Simulation summary

| Formula | Space group | System | Theory | Remark | Result |
|---|---|---|---|---|---|
| gamma-LiBO$_{2}$ | - | temperature: 300 | Boltzmann equation in PBEsol | - | average phonon thermal conductivity at 300 K from Boltzmann transport with the PBEsol functional 32.71 W m-1 K-1; lowest directional κ$_{L}$ at 300 K from the PBEsol phonon Boltzmann transport equation 31.54 W m-1 K-1; PBEsol-BTE phonon thermal conductivity anisotropy factor (maximum/minimum) at T = 300 K 1.11; average phonon linewidth-to-frequency ratio at 300 K from the Boltzmann transport equation with PBEsol 0.80 %; relative contribution of phonon coherences to the lattice thermal conductivity at 300 K (BTE, PBEsol) 1.00 % |
| Bi$_{3}$In$_{5}$S$_{12}$ | C2/m, #12 | Bi vacancy defect, 4i site, fractional coordinates 0.45, 0, 0.29, growth regime where this defect forms most readily | r2SCAN with HSE06 band edges | further charges may be stable | defect formation energy ΔH$_{D}$,q (q = +1, E$_{F}$ = E$_{V}$) 0.41 eV; defect formation energy ΔH$_{D}$,q (q = -1, E$_{F}$ = E$_{V}$) 2.30 eV; defect formation energy ΔH$_{D}$,q (q = -3, E$_{F}$ = E$_{V}$) 4.16 eV |
| BaSrPb$_{2}$O$_{6}$ | Pmc2$_{1}$, #26 | - | r2SCAN | - | mean Bader charge on barium atoms 1.59 e; mean Bader charge on strontium atoms 1.64 e; mean Bader charge on lead atoms 2.10 e; mean Bader charge on oxygen atoms -1.24 e |
| CsY$_{2}$TlTe$_{4}$ | P-6m2, #187 | - | PET-MAD-S 1.6 (machine-learned potential) | - | lowest optical phonon frequency at Γ (imaginary shown as negative) 28.37 1/cm |
| KLiZnGeP$_{4}$ | I-4, #82 | - | r2SCAN+rVV10 | - | formation enthalpy -0.4 eV atom⁻¹ |
| LaPd$_{4}$Cu$_{2}$ | I4/mmm, #139 | - | r2SCAN | - | ε″ (interband, 3 eV) 15; ε″ (interband, 5 eV) 7.0 |
| ordered Bi$_{2}$Se$_{1.5}$S$_{1.5}$ | Pmc2$_{1}$, #26 | - | r2SCAN+rVV10 | - | b-axis hole effective mass 0.77 m₀; hole effective mass along the a axis 0.95 m₀; hole eff. mass (c direction) 2.0 m₀ |
| Co(SO$_{4}$)F | P-1, #2 | - | HSE06 | - | theoretical lowest direct bandgap 2.82 eV |
| RbMgAlH6 | Imma | - | r2SCAN with spin–orbit coupling | - | valence-band spin splitting 0.00 meV; VB spin-splitting coefficient α 0.00 eV Å; CB spin splitting 0.00 meV; spin-splitting parameter α of the conduction band 0.00 eV Å |
| Al$_{7}$BN$_{8}$ | Cm, #8 | antisite B on the Al sublattice, at (0.52, 0, 0.0), Wyckoff 2a | r2SCAN with HSE06 band edges | further charges may be stable | emission FWHM at 300 K for electron capture in charge state +1 0.74 eV |
| YSeF | P-6m2, #187 | - | r2SCAN+D3(BJ) | - | orientationally averaged electronic relative permittivity ε$_{r}$,∞ 5.945; mean long-wavelength refractive index 2.438 |
| LiCuAl$_{4}$ | I4/mmm, #139 | - | r2SCAN | - | total magnetic moment per atom 0.0 μB per atom |
| IrPd$_{2}$Al$_{8}$ | C2/m, #12 | - | r2SCAN | - | electric field gradient V$_{zz}$ at Pd 3.64 ×10²¹ V/m²; quadrupole asymmetry parameter for palladium 0.64; Pd NQCC (absolute value) 58.1 MHz; highest zero-field quadrupole resonance frequency of the Pd nuclei 16.3 MHz |
| Pd$_{2}$TiTl | Fm-3m, #225 | - | r2SCAN | - | total magnetic moment per atom 0.0 μB per atom |
| Ba$_{3}$HfF$_{10}$ | Cmcm, #63 | Al replacing Hf | HSE06 | further charges may be stable | (0/-) CTL above the VBM 2.12 eV; (0/-) CTL below the CBM 6.83 eV |
| CaMo$_{2}$O$_{4}$ | Fd-3m, #227 | - | the RPA on the spins' coupling (on r2SCAN+U's orbitals) | - | E$_{AFM}$ − E$_{FM}$ (RPA) -139 meV per magnetic atom |
| K$_{2}$Ca$_{6}$Si$_{4}$O$_{15}$ | P2/c, #13 | P replacing Si, 4g position, fractional coordinates 0.27, 0.25, 0.93, growth environment where the defect forms most readily | r2SCAN with HSE06 band edges | - | defect formation energy ΔH$_{D}$,q (q = +1, E$_{F}$ = E$_{V}$) -3.33 eV; defect formation energy ΔH$_{D}$,q (q = -1, E$_{F}$ = E$_{V}$) 8.58 eV |
| Mg$_{2}$Pb$_{2}$S$_{3}$Se | R3m, #160 | - | PBEsol | - | lowest optical phonon frequency at Γ (imaginary shown as negative) -30.58 1/cm |
| Ti$_{7}$Al$_{6}$ | R-3m, #166 | - | HSE06 | - | DOS near E$_{F}$ (about ±0.4 eV) 0.484 states/eV per atom |
| La$_{3}$Rh$_{4}$Zn$_{4}$ | Immm, #71 | - | r2SCAN | - | real part ε$_{1}$ of the complex permittivity for 633 nm light -3.4; imaginary dielectric function ε$_{2}$(633 nm) 27 |
| Ti$_{2}$VFe | P4/mmm, #123 | - | r2SCAN | - | ε″ (interband, 3 eV) 21; ε″ (interband, 5 eV) 9.4 |
| Cr$_{0.5}$Al$_{0.25}$C$_{0.25}$ metallic glass | - | - | r2SCAN | a learned potential made the glass | vibrational specific heat (harmonic, T = 100 K) 0.229 J/g·K; vibrational specific heat (harmonic, T = 150 K) 0.361 J/g·K; vibrational specific heat (harmonic, T = 200 K) 0.451 J/g·K; vibrational specific heat (harmonic, T = 250 K) 0.513 J/g·K; vibrational specific heat (harmonic, T = 300 K) 0.556 J/g·K; vibrational specific heat (harmonic, T = 400 K) 0.608 J/g·K |
| MoCrB2 | I-4m2 | - | r2SCAN | - | g(E$_{F}$) 0.30 per eV per atom |
| W$_{2}$As$_{3}$ | P2$_{1}$/m, #11 | - | r2SCAN | - | reflection dip wavelength λ$_{dip}$ 490 nm; reflectivity at the dip wavelength 44 % |